Simulation summary

r2SCAN+rVV10 predicts that Ag₃NpI₈ (space group #166) has a volume magnetization μ0M of 0.055 T.

DFT-r2SCAN predicts that Sc6MnIr5 (space group Cmmm) has a volume magnetization μ0M of 0.24 T and a spin polarization P at the Fermi energy of 54 %.